{"formula": "TaSn2S6", "sg": "C2/m", "xc": "r2SCAN+D3(BJ)", "cell volume V [Å³]": 402.2, "number of atoms in the cell": 18}
{"formula": "ordered NbCoSi₀.₇₅Ge₀.₂₅", "sg": "P-43m, cubic", "xc": "HSE06", "cell volume V [Å³]": 173.6, "number of atoms in the cell": 12}
{"formula": "Tl2ZrF6", "sg": "P-3m1", "xc": "PBEsol", "volume of the conventional unit cell [Å³]": 153.8, "number of atoms in the cell": 9}
{"formula": "Sc2InN3", "sg": "P-3m1", "xc": "PBE", "unit-cell volume [Å³]": 72.19, "number of formula units Z": 1, "volume per atom [Å³]": 12.03}
{"formula": "FePd2Se2", "sg": "Ibam", "xc": "r2SCAN", "unit-cell volume (20 atoms) [Å³]": 333.6}
{"formula": "AgHg(BF₄)F₂", "sg": "P1, triclinic", "xc": "r2SCAN+rVV10", "unit cell volume (9 atoms) [Å³]": 126.9}
{"formula": "Zr₂Sn", "sg": "P4/nmm, tetragonal", "xc": "MACE-MPA-0 (machine-learned potential)", "unit-cell volume [Å³]": 138.8, "number of atoms in the cell": 6}
{"formula": "wurtzite MgSe", "sg": "P63mc", "xc": "PBE", "volume of the unit cell [Å³]": 107.6, "number of atoms in the cell": 4}
{"formula": "Fr2Ag2TiTe4", "sg": "C222", "xc": "PBEsol", "volume of the unit cell (Z = 2) [Å³]": 629.6}
{"formula": "GeBiSbTe₄", "sg": "I-4m2, tetragonal", "xc": "PBE", "cell volume V [Å³]": 464.0, "number of formula units Z": 2}
{"formula": "TaGa₃", "sg": "I4/mmm, tetragonal", "xc": "PET-OMAD-S (machine-learned potential)", "unit-cell volume (Z = 2) [Å³]": 123.2, "volume per atom [Å³]": 15.40}
{"formula": "4H-ZnS", "xc": "r2SCAN", "cell volume V [Å³]": 156.5, "number of atoms in the cell": 8}